Calculated properties

r²SCAN gives ZrTi3Ni12 (P4/mmm) a unit-cell volume of 188.0 Å³ and a number of formula units Z of 1. r²SCAN gives CaCu3Al2 (Cmmm) a unit-cell volume (12 atoms) of 192.6 Å³. r²SCAN+rVV10 gives thallium indium selenide (TlInSe$_2$) (R3m, #160) a volume of the unit cell (hexagonal axes) of 319.7 Å³ and a number of atoms in the cell of 12. PBEsol gives strontium lanthanum silver phosphide (SrLaAg$_2$P$_2$) (P$\bar{3}$m1, #164) a cell volume V of 132.9 Å³ and a number of atoms in the cell of 6.